First-principles data

When B1 MgSe is calculated with PBEsol, the volume of the conventional unit cell is 161.7 Å³ and the number of atoms in the cell is 8. When PdSeO₃ (space group P2₁/m) is calculated with LDA, the volume of the unit cell (10 atoms) is 135.3 Å³. We ran GFN1-xTB (tight binding) on Mo₄Se₇S (space group Cm) (remark: doubtful: it relaxed to a cell whose proportions differ from the given one's by over 8%) and found that its volume of the conventional unit cell is 479.0 Å³ and its number of formula units Z is 2. We ran rev-vdW-DF2 on ZnPbO₂ (space group P4mm) and found that its cell volume is 204.6 Å³, its number of formula units Z is 3 and its volume per atom is 17.05 Å³. When SiO₂ (space group P2₁/c) is calculated with PET-OMAD-S (machine-learned potential), the volume of the unit cell (24 atoms) is 361.2 Å³. We ran PET-MAD-S 1.6 (machine-learned potential) on LaScS₃ (space group Pnma) and found that its cell volume V (20 atoms) is 459.9 Å³. We ran PBEsol on Ga₂PAs (space group P3̄m1) and found that its volume of the unit cell is 284.4 Å³, its number of formula units Z is 4 and its volume per atom is 17.77 Å³. When Li₂MgMn₃O₈ (space group R3̄m) is calculated with PET-OMat-S (machine-learned potential), the cell volume V (hexagonal axes) is 431.9 Å³ and the number of atoms in the cell is 42. We ran LAK on Mg₂SeTe (space group P4/mmm) and found that its conventional cell volume is 96.23 Å³ and its number of atoms in the cell is 4. We ran r2SCAN on VRe₂ (space group I4/mmm) and found that its volume of the unit cell is 84.66 Å³ and its number of formula units Z is 2. When Cu₂CdSiS₂Te₂ (space group Fmm2) is calculated with r2SCAN, the volume of the unit cell (32 atoms) is 745.4 Å³ and the volume per atom is 23.29 Å³. We ran r2SCAN on In2SiO3 (space group Cmc21) and found that its volume of the conventional unit cell is 1323 Å³ and its number of formula units Z is 12. When Zr₅PdBi₃ (space group P6₃/mcm) is calculated with r2SCAN, the conventional cell volume (18 atoms) is 401.6 Å³ and the volume per atom is 22.31 Å³. When Cd₅Hg₃S₇Se (space group R3m) is calculated with Stillinger-Weber (force field), the cell volume V (hexagonal axes, 48 atoms) is 1214 Å³. When W6OBr3Cl7 (space group R32) is calculated with r²SCAN+rVV10, the volume of the conventional unit cell (hexagonal axes) is 2507 Å³, the number of formula units Z is 6 and the volume per atom is 24.58 Å³. We ran PET-MAD-S 1.6 (machine-learned potential) on Mg₃ZnCd₂Se₃Te₃ (space group Cm) and found that its conventional cell volume is 712.1 Å³ and its number of formula units Z is 2. When CrB-type TaB is calculated with r2SCAN, the volume of the unit cell is 90.06 Å³ and the number of formula units Z is 4. When PtGeTe (space group P2₁3) is calculated with PBEsol, the unit cell volume is 244.6 Å³ and the number of atoms in the cell is 12. When TiSnS₃Se (space group Imm2) is calculated with r2SCAN, the volume of the conventional unit cell (Z = 4) is 551.1 Å³ and the volume per atom is 22.96 Å³. We ran OFR2 on MoPt2-type CrNi₂ and found that its cell volume V (6 atoms) is 62.71 Å³ and its volume per atom is 10.45 Å³. We ran MACE-MPA-0 (machine-learned potential) on corundum (Al₂O₃) and found that its conventional cell volume (hexagonal axes, Z = 6) is 262.1 Å³ and its volume per atom is 8.737 Å³. When Cs₄RbAt₅ (space group Immm) is calculated with r²SCAN+rVV10, the cell volume is 1169 Å³, the number of atoms in the cell is 20 and the volume per atom is 58.47 Å³. We ran r2SCAN on Ba₂P₂Se₆ (space group P2₁/c) and found that its volume of the conventional unit cell is 592.4 Å³, its number of formula units Z is 2 and its volume per atom is 29.62 Å³. When MgCd₂ZnO₄ (space group Amm2) is calculated with PBEsol, the unit-cell volume is 221.8 Å³, the number of formula units Z is 2 and the volume per atom is 13.86 Å³. When MoSn₂ (space group P6₂22) is calculated with LDA, the unit cell volume is 168.4 Å³ and the number of atoms in the cell is 9. When MnHf(BO₃)₂ (space group R3̄) is calculated with r²SCAN+U, the unit cell volume (hexagonal axes, Z = 3) is 309.9 Å³. When CaReF₆ (space group R3̄m) is calculated with r2SCAN, the volume of the conventional unit cell (hexagonal axes, Z = 3) is 303.1 Å³. We ran r²SCAN+rVV10 on Ba₂CuNS (space group I4mm) and found that its conventional cell volume is 259.1 Å³, its number of formula units Z is 2 and its volume per atom is 25.91 Å³. We ran PBE+D3(BJ) on Ag3Ga3Se5Te (space group Cm) and found that its unit-cell volume (24 atoms) is 586.7 Å³. When Zr₂GeN (space group P6₃/mmc) is calculated with r²SCAN+rVV10, the cell volume (Z = 2) is 126.3 Å³ and the volume per atom is 15.78 Å³. We ran rev-vdW-DF2 on InSnSeCl (space group Pmn2₁) and found that its unit cell volume (Z = 2) is 224.0 Å³. We ran LDA on ZnAg (space group P4/nmm) and found that its unit cell volume (Z = 2) is 58.47 Å³ and its volume per atom is 14.62 Å³.